Simulation summary

formula  symmetry  method  remark  result
CaScO(AsO4)  No. 15  hybrid DFT (HSE06)  -  calculated bandgap 4.85 eV
PdCu5Au4  P4/mmm  DFT (r2SCAN)  -  mean Bader effective charge QB of Pd -0.29 e; mean Bader effective charge QB of Cu 0.34 e; mean Bader effective charge QB of Au -0.35 e
LaNi5 on 4H-SiC(000-1)  -  r2SCAN with HSE06 band edges  this method failed its lab check  Schottky barrier to the conduction band 1.13 eV; Schottky barrier to the valence band 2.01 eV
CaAgAuZn2  No. 44  DFT (r2SCAN)  -  calculated E_gap with SO coupling 0.00 eV